crystal & symmetry & case & functional & remark & result \\
\hline
orthorhombic K$_2$GeAs$_2$ & Ibam, orthorhombic & Ge-site vacancy, defect formation energy minimized over growth conditions & r2SCAN+rVV10 with HSE06 band edges & - & E$_{form}$ at the VBM (q = +2) 0.86 eV; E$_{form}$ at the VBM (q = +1) 0.89 eV; E$_{form}$ at the VBM (q = 0) 1.24 eV; E$_{form}$ at the VBM (q = -1) 2.88 eV; E$_{form}$ at the VBM (q = -2) 4.52 eV; E$_{form}$ at the VBM (q = -3) 6.03 eV \\
tetragonal Sr$_3$GeO$_5$ & P4/ncc, tetragonal & Ni atom occupying a Ge lattice site, defect formation energy minimized over growth conditions & r2SCAN with HSE06 band edges & further charges may be stable & E$_{form}$ at the VBM (q = 0) 0.96 eV; E$_{form}$ at the VBM (q = -1) 2.09 eV; E$_{form}$ at the VBM (q = -2) 5.11 eV; E$_{form}$ at the VBM (q = -3) 9.73 eV; E$_{form}$ at the VBM (q = -4) 15.16 eV \\